Computed values

| Compound | Space group | Theory | Result |
|---|---|---|---|
| intermetallic YZrNi2 | P21/m, no. 11 | r2SCAN | field gradient Vzz (Y) 4.31 ×10²¹ V/m²; field gradient's asymmetry (Y) 0.76; field gradient Vzz (Zr) -3.33 ×10²¹ V/m²; field gradient's asymmetry (Zr) 0.84; quadrupole coupling size (Zr) 14.2 MHz; highest NQR line (Zr) 3.85 MHz |
| Pt6CuSb (platinum copper antimonide) | P4/mmm, no. 123 | r2SCAN | field gradient Vzz (Cu) -0.18 ×10²¹ V/m²; field gradient's asymmetry (Cu) 0.00; quadrupole coupling size (Cu) 0.947 MHz; highest NQR line (Cu) 0.474 MHz; field gradient Vzz (Sb) 3.85 ×10²¹ V/m²; field gradient's asymmetry (Sb) 0.00 |
| intermetallic Ca2Ni2Ga3 | C2/m, no. 12 | r2SCAN | field gradient Vzz (Ca) -3.44 ×10²¹ V/m²; field gradient's asymmetry (Ca) 0.55; quadrupole coupling size (Ca) 3.39 MHz; highest NQR line (Ca) 0.703 MHz; field gradient Vzz (Ni) 2.97 ×10²¹ V/m²; field gradient's asymmetry (Ni) 0.92 |
| intermetallic CoIn4 | Im-3m, no. 229 | r2SCAN | field gradient Vzz (Co) 0.00 ×10²¹ V/m²; field gradient Vzz (In) -19.9 ×10²¹ V/m²; field gradient's asymmetry (In) 0.00; quadrupole coupling size (In) 371 MHz; highest NQR line (In) 61.9 MHz |
| intermetallic ZrPd7Ga2 | I4/mmm, no. 139 | r2SCAN | field gradient Vzz (Zr) -1.35 ×10²¹ V/m²; field gradient's asymmetry (Zr) 0.00; quadrupole coupling size (Zr) 5.75 MHz; highest NQR line (Zr) 1.72 MHz; field gradient Vzz (Ga) -0.98 ×10²¹ V/m²; field gradient's asymmetry (Ga) 0.00 |
| Ca2(AsO4)Cl | Pbcm, no. 57 | r2SCAN | field gradient Vzz (As) 3.32 ×10²¹ V/m²; field gradient's asymmetry (As) 0.11; quadrupole coupling size (As) 25.0 MHz; highest NQR line (As) 12.5 MHz; field gradient Vzz (Cl) -4.63 ×10²¹ V/m²; field gradient's asymmetry (Cl) 0.24 |
| NaLiTiN2 | C2/m | r2SCAN | field gradient Vzz (Na) -1.66 ×10²¹ V/m²; field gradient's asymmetry (Na) 0.35; quadrupole coupling size (Na) 4.16 MHz; highest NQR line (Na) 2.12 MHz; field gradient Vzz (Li) 0.069 ×10²¹ V/m²; field gradient's asymmetry (Li) 0.23 |
| Cs2MoI2Cl4 | I4/mmm, no. 139 | r2SCAN+U+rVV10 | field gradient Vzz (Cl) 11.0 ×10²¹ V/m²; field gradient's asymmetry (Cl) 0.62; quadrupole coupling size (Cl) 21.8 MHz; highest NQR line (Cl) 11.6 MHz |
| MgNi2O4 (magnesium nickel oxide) | I41/a, no. 88 | r2SCAN+U | field gradient Vzz (O) -6.01 ×10²¹ V/m²; field gradient's asymmetry (O) 0.73; quadrupole coupling size (O) 3.72 MHz; highest NQR line (O) 1.03 MHz |
| intermetallic Ba2MgAg3Ga4 | P-4m2, no. 115 | r2SCAN | field gradient Vzz (Ba) 4.01 ×10²¹ V/m²; field gradient's asymmetry (Ba) 0.21; quadrupole coupling size (Ba) 22.9 MHz; highest NQR line (Ba) 11.5 MHz; field gradient Vzz (Mg) -0.03 ×10²¹ V/m² |
| intermetallic Sr2Pd3CuSn4 | P-4m2, no. 115 | r2SCAN | field gradient Vzz (Sr) 1.61 ×10²¹ V/m²; field gradient's asymmetry (Sr) 0.29; quadrupole coupling size (Sr) 11.9 MHz; highest NQR line (Sr) 1.97 MHz; field gradient Vzz (Cu) 0.58 ×10²¹ V/m²; field gradient's asymmetry (Cu) 0.00 |
| NaCaVO4 (sodium calcium vanadium oxide) | Cmcm, no. 63 | r2SCAN | field gradient Vzz (Na) -1.56 ×10²¹ V/m²; field gradient's asymmetry (Na) 0.50; quadrupole coupling size (Na) 3.92 MHz; highest NQR line (Na) 2.04 MHz; field gradient Vzz (Ca) 1.63 ×10²¹ V/m²; field gradient's asymmetry (Ca) 0.15 |